First-principles data

Crystal; Symmetry; System; Functional; Remark; Result
Al4CuPtRh2; C222; -; PBEsol; without LO-TO splitting; highest zone-center phonon 465 cm⁻¹
NiSe2; P63/mmc; -; PBEsol+DMFT; -; "largest lasting moment of a d shell in the paramagnet 0.083 μB; largest instantaneous moment of a d shell 1.056 μB; mass enhancement of the quasiparticles 1.208"
C11H11I2N5O4; C2/c; -; r2SCAN+rVV10; -; volume 11.2 Å³ per atom
Ga8Pt6Mg; R-3; -; r²SCAN; -; "absorption of a small sphere in water (400 to 700 nm) 14 μm²/μm³; absorption of a small sphere in water (700 to 1350 nm) 8.2 μm²/μm³"
AgRbBr3; I4/m; neutral vacant bromine site (VBr) (4-fold site), 30 atoms per supercell; LDA; -; density of states within about 0.4 eV of the Fermi level 0.322 states/eV per atom
PtAuBi; F-43m; -; r²SCAN; -; "mean Bader basin volume (Pt) 21.2 Å³; mean Bader basin volume (Au) 23.6 Å³; mean Bader basin volume (Bi) 23.0 Å³"
ScZr3C2Te2; P3m1; -; r²SCAN; -; volume 18.2 Å³ per atom
La6GeN4; Cmcm; -; r²SCAN; -; "mean Bader basin volume (La) 22.6 Å³; mean Bader basin volume (Ge) 34.2 Å³; mean Bader basin volume (N) 17.0 Å³"
ZrTiPt2Ni2Cd2; P-4m2; 1 + 1 superlattice; PBEsol; -; calculated band gap 0.00 eV
SnGaZn4Sr2Ge2; Amm2; -; PBEsol; -; lowest optical phonon at the zone centre (negative if imaginary) 24.88 cm⁻¹
WCaBa2N4; Pbca; -; r²SCAN; -; "mean Bader basin volume (Ba) 26.1 Å³; mean Bader basin volume (Ca) 13.3 Å³; mean Bader basin volume (W) 12.4 Å³; mean Bader basin volume (N) 19.3 Å³"
InSiTe3; C2/m; Br on Te's site, site 8j at 0.24 0.17 0.74; HSE06; further charges may be stable; "transition level above valence band (+1/0) 1.07 eV; transition level below conduction band (+1/0) 0.03 eV"